Formula & Symmetry & System & Functional & Calculated band gap [eV] \\
\hline
TiWPtAl3 & Amm2 & -3% uniaxial strain along [010], other dimensions held & HLE17 & 0.00 \\
Ca2PdH4 & I4/mmm & - & vdW-DF-cx & 0.51 \\
B$_5$PAs$_3$Sb & No. 160 & +2% isotropic strain within the (10-10) plane & DFT (r2SCAN) & 0.35 \\
NiCu(10-11) slab & No. 166 & 4.3 Å slab & DFT-LDA & 0.00 \\